DFT results

| compound | symmetry | system | theory | Curie–Weiss temperature from the magnetic force theorem [K] |
|---|---|---|---|---|
| Sr₂CrRuO₆ | R3̄, No. 148 | transition: Curie | PBE force theorem | -638 |